DFT results

1. KCuBeTiSe3S (Ama2), phosphorus replacing sulfur: r2SCAN, against HSE06's band edges acceptor level above the VBM 0.63 eV, depth of the deepest CTL from the closest band edge 0.63 eV, photon energy at the acceptor emission maximum 1.50 eV, classical energy barrier to non-radiative capture at the defect 2.01 eV
2. Mg2CdZnO4 (P4mm), -3% biaxial strain in the (001) plane: r2SCAN cell length a 3.013 Å, c-axis length 9.363 Å, density 5.675 g cm⁻³, average nearest-neighbor distance 2.058 Å, shortest Mg–neighbor distance in the first coordination shell 1.996 Å, maximum distance from Mg to its first-shell neighbors 2.269 Å
3. ZnBeTe2 (P-4m2): r2SCAN lattice thermal conductivity κ_a at 300 K from r2SCAN BTE calculations 21.24 W/mK, component of the lattice thermal conductivity tensor along b at 300 K (DFT-r2SCAN, BTE) 21.24 W/mK, κ_L along c at 300 K (r2SCAN-BTE) 17.65 W/mK, mean free path above which phonons carry half of the heat at 300 K (Boltzmann transport, r²SCAN) 109.3 nm, lattice contribution to the thermal conductivity at 300 K (directional average, single isotope per element, r2SCAN + BTE) 21.99 W/mK, Γ_4ph/Γ_total of heat-carrying phonons (r2SCAN, 300 K) 11.1 %
4. HfSe3(001) (P21/m)/KTaO3(100) (Pm-3m) junction: r2SCAN+rVV10 ideal work of separation 0.23 J m-2, shortest film–substrate distance 3.26 Å, dipole potential step across the interface 0.35 eV
5. NbRuB (Pmma), neutral missing boron atom, Wyckoff position 2e at (0.25, 0, 0.55), B-rich limit: r2SCAN energy of formation with atoms fixed at their unrelaxed positions 1.28 eV, net magnetic moment change Δμ 0.0 Bohr magnetons
6. C28H26Cu2N6S4 (P-1): r2SCAN+rVV10 electron DOS mass m_de 7.6 m_0, N_c at 300 K 5.3e+20 per cm³, energy separation between the two lowest conduction bands 0.39 eV, hole mass 3.2 m_0, valence band DOS mass 8.3 m_0, valence-band effective DOS at 300 K 6e+20 per cm³
7. Mg3HgS4 (Pmn21), sulfur-on-mercury antisite: HSE06 acceptor ionization energy (0/1−) 2.09 eV, (0/1−) charge transition level below the CBM 1.13 eV, (1−/2−) charge transition level above the VBM 2.21 eV, (1−/2−) charge transition level below the CBM 1.01 eV
8. RbKNa2S2 (P4mm), at 300 kelvin: r2SCAN+rVV10 median phonon mean free path for heat conduction 14 nm, median phonon group velocity (heat-carrying modes) 2.1 km s⁻¹, median phonon scattering time for heat-carrying modes 5.8 ps
9. Hf2TiZn3 (P4/mmm): r2SCAN number of 5d electrons per hafnium atom in filled states 3.6, hafnium 5d band centre (filled states only, Fermi level at zero) -1.95 eV, number of 3d electrons per titanium atom in filled states 3.2, titanium 3d band centre (filled states only, Fermi level at zero) -1.41 eV, number of 3d electrons per zinc atom in filled states 9.9, zinc 3d band centre (filled states only, Fermi level at zero) -7.39 eV
10. Hf4Al2CN (P-3m1): r2SCAN calculated bandgap 0.00 eV
11. Ta3Mo2Cr (Cmmm): r2SCAN unscreened plasma frequency 4.11 eV, √⟨v_F²⟩ 3.91 ×10⁵ m/s, λ × ρ_0 12.9 ×10⁻¹⁶ Ω m², ω_p,min 3.52 eV, largest principal value of ω_p 4.96 eV, figure of merit ρλ along the optimal transport axis 9.11 ×10⁻¹⁶ Ω m²
12. ZnO, complex formed by aluminum replacing zinc and aluminum replacing zinc: HSE06 association energy (energy released on pairing) for (Al_Zn-Al_Zn)²⁺ from Al_Zn¹⁺ + Al_Zn¹⁺ -0.60 eV
13. Mg8Sn2Si (C2/m): r2SCAN bulk modulus 39 GPa
14. BeSnAsP (I212121), free holes: r2SCAN with spin–orbit coupling (remark: The undoped crystal's own electrons and holes change the coefficient by 10 μV/K or more up to 10¹⁸ per cm³ at 900 K, and the second set's often at heavier doping and lower temperature too. Those values hang on the gap, and on giving electrons and holes the same relaxation time. r2SCAN usually makes a gap too narrow. HSE06 gives these bands a gap of 1.33 eV) highest power factor normalised by the relaxation time at 300 K 8.6 ×10¹⁰ W/(m K² s), highest power factor normalised by the relaxation time at 600 K 30 ×10¹⁰ W/(m K² s), highest power factor normalised by the relaxation time at 900 K 60 ×10¹⁰ W/(m K² s)
15. stannite Cu2HgSnS4, at 6 GPa: r2SCAN relative volume variation -6.841 %
16. Ni9GaSn2 (P4/mmm): r2SCAN DOS at E_F with SOC 0.49 per eV per atom